DFT results

According to r2SCAN, Cu2InAlSe2S2 (P1) has an enthalpy of formation of -0.72 eV/atom.
According to r2SCAN+rVV10, orthorhombic CuScGeTe3 (Cmcm) (remark: has imaginary modes; may be too low, without LO-TO splitting) has a phonon cutoff frequency of 245 cm^-1.
According to r2SCAN+U, Sr2LaNpO6 (P21/c) has a magnetization M of 0.00 Bohr magnetons per atom.
At the r2SCAN level, orthorhombic CuAgIn2 (Amm2) shows a distance between the nearest copper and silver atoms of 2.68 angstrom, a distance between the nearest copper and indium atoms of 2.72 angstrom and a distance between the nearest silver and indium atoms of 2.84 angstrom.